DFT results

Crystal	Symmetry	Case	Theory	Remark	Result
AmMn4LaCa2O12	Pm, no. 6	-	r2SCAN+U	-	states at the Fermi level per eV per atom of its element (Ca 3d) 0.008; states at the Fermi level per eV per atom of its element (La 5d) 0.018; states at the Fermi level per eV per atom of its element (La 4f) 0.007; states at the Fermi level per eV per atom of its element (Mn 3d) 0.32; states at the Fermi level per eV per atom of its element (Am 6d) 0.031; states at the Fermi level per eV per atom of its element (Am 5f) 1.88
Cd2ZnS2Se	I4mm	-	r2SCAN	-	computed smallest direct gap 1.157 eV
Si-I	-	silicon self-interstitial paired with a substitutional gold atom	HSE06	-	binding energy (positive if they attract) (Fermi level at the conduction band's bottom) 2.83 eV
Ca6S5Se	C2/m, no. 12	uniaxial strain ∥ [100]: -3%, transverse dimensions constant	GW (G0W0 from PBEsol)	-	computed smallest direct gap 4.416 eV
Ga3Ba2Si	Fmmm, no. 69	-	r2SCAN	-	unscreened plasma energy of free electrons 1.86 eV; least unscreened plasma energy over polarisations 1.46 eV; lowest plasmon 10.91 eV; sunlight absorbed by an opaque piece 58 %; daylight through a 10 nm film 34 %; width of hyperbolic range 0.00 eV
A15 Mo3Sn	Pm-3n	-3% biaxial strain in the (001) plane	PBEsol+DMFT	-	largest lasting moment of a d shell in the paramagnet 0.092 μB; largest instantaneous moment of a d shell 1.756 μB; mass enhancement of the quasiparticles 1.113
Ca2P2Se6(010) slab	P2_1/c, no. 14	Se termination above Se and CaP	r2SCAN	-	outer atoms move out from slab middle (Se) -0.04 Å
non-crystalline In26.8Al13.2O60	-	-	r2SCAN	a learned potential made the glass	static dielectric constant 13.757
Ga2AlP3	Cm	Cm order with 50% unlike pairs	PBEsol	-	computed band gap 1.42 eV
AlInCu2Ni2Hf2	P-4m2, no. 115	-	r2SCAN	-	electrons per atom (filled shells, In 5s) 1.1; band centre from the Fermi level (filled shells, In 5s) -6.87 eV; electrons per atom (filled shells, In 5p) 2.7; band centre from the Fermi level (filled shells, In 5p) -3.32 eV; electrons per atom (filled shells, Al 3p) 2.7; band centre from the Fermi level (filled shells, Al 3p) -3.29 eV
La4GePTe2	P2/m, no. 10	-	HSE06	-	energy of formation -1.70 eV/atom
TlSb(201) slab	C2/m, no. 12	-	r2SCAN	-	surface energy 0.22 J/m2
CrPd9Sb2	P4/mmm	-	r2SCAN+SOC	-	magnetic anisotropy constant 0.18 MJ/m³; magnetic anisotropy energy 0.21 meV per magnetic atom
Al3PAs2	I-4m2, no. 119	under biaxial strain of -2% in the (001) plane	r2SCAN	-	energy relative to the unstrained cell 7.299 meV/atom; mean in-plane stress, positive in tension -2.708 GPa
Al4IrRh2La	R-3m, no. 166	-	r2SCAN	-	absorption of a small sphere in water (400 to 700 nm) 19 μm²/μm³; absorption of a small sphere in water (700 to 1350 nm) 7.1 μm²/μm³
CdCu2SiSSe3	Cm, no. 8	-	PET-OMAD-S (machine-learned potential)	-	volume 21.0 Å³/atom
stannite SnCdAg2S4	-	-	HSE06+SOC	-	undoped Seebeck coefficient (a, 900 K) -485 μV/K; undoped Seebeck coefficient (c, 900 K) -500 μV/K
WZrGe2Si2	P4mm, no. 99	-	PET-OMAD-S (machine-learned potential)	-	energy of formation -0.37 eV/atom
CdZnSr4Ge4O2S12	P-4, no. 81	-	HSE06	-	energy of formation -1.37 eV/atom
Rb3ScO6H6	R-3c, no. 167	negative charge carriers (e⁻)	HSE06+SOC	-	Seebeck coefficient at 300 K (doping 1e+18 per cm³) -406 μV/K; Seebeck coefficient at 300 K (doping 1e+19 per cm³) -216 μV/K; Seebeck coefficient at 300 K (doping 1e+20 per cm³) -70 μV/K
SbAs3Te6	P21/m	(10-2) surface, ending in Te over SbTe, from the bulk band edges	HSE06	-	surface ionization energy 4.85 eV
amorphous Al57Si36Y7 oxide	-	-	r2SCAN+rVV10	a learned potential made the glass	harmonic heat capacity (100 K) 0.238 J/(g K); harmonic heat capacity (150 K) 0.392 J/(g K); harmonic heat capacity (200 K) 0.524 J/(g K); harmonic heat capacity (250 K) 0.632 J/(g K); harmonic heat capacity (300 K) 0.720 J/(g K); harmonic heat capacity (400 K) 0.847 J/(g K)
Al2Au4Ca3	C2/m, no. 12	-	r2SCAN	-	interband ε2 (0.5 eV) 76; interband ε2 (0.75 eV) 58; interband ε2 (1 eV) 37; interband ε2 (1.25 eV) 26; interband ε2 (1.5 eV) 19; interband ε2 (2 eV) 13
UBaTlSe4	I4mm, no. 107	-	r2SCAN+rVV10	-	hole mass (in the ab plane) 1.1 m_e; hole mass (along c) 0.51 m_e